Compound, Space group, Theory, Result
CaF2-type cobalt disilicide, -, optB86b-vdW, unit-cell volume 152.7 Å³; number of formula units Z 4
Ca3GeO, Imma, r2SCAN meta-GGA, unit-cell volume (20 atoms) 417.1 Å³
La2Ti2O5Se2, I4/mmm, DFT (PBEsol), unit-cell volume (22 atoms) 364.8 Å³
Ca2Ga2O5, Ima2, MACE-MPA-0+D3(BJ) (machine-learned potential), unit-cell volume (36 atoms) 442.1 Å³
Pb2FeTeO6, Fm-3m, SevenNet-l3i5 (machine-learned potential), unit-cell volume 540.9 Å³; number of formula units Z 4; volume per atom 13.52 Å³
PbHgSeS, Pm, HSE06 hybrid DFT, unit-cell volume 228.0 Å³; number of formula units Z 2
Pb2MnS3, C2/m, DFT (PBEsol), unit-cell volume 266.4 Å³; number of formula units Z 2
Cu2SrSe2, P-3m1, MACE-MPA-0+D3(BJ) (machine-learned potential), unit-cell volume (Z = 1) 102.6 Å³; volume per atom 20.51 Å³
AgPtCu, P4/nmm, DFT-LDA, unit-cell volume 83.26 Å³; number of atoms in the cell 6
Hf2Al4C5, R-3m, r2SCAN meta-GGA, unit-cell volume (hexagonal axes) 390.4 Å³; number of formula units Z 3
GaAlAsSb, Pmc21, DFT-LDA, unit-cell volume 200.6 Å³; number of formula units Z 2
V2CrRh5, Cm, DFT (PBEsol), unit-cell volume 416.8 Å³; number of formula units Z 4
Li2NiO2, P-3m1, HSE06 hybrid DFT, unit-cell volume (Z = 1) 41.46 Å³; volume per atom 8.293 Å³
TiRuIrAl, F-43m, BEEF-vdW, unit-cell volume (Z = 4) 227.5 Å³; volume per atom 14.22 Å³
Pd4Se, Cmcm, r2SCAN meta-GGA, unit-cell volume 350.2 Å³; number of atoms in the cell 20
Sc2Ni2Pb, Immm, DFT (PBEsol), unit-cell volume 172.4 Å³; number of atoms in the cell 10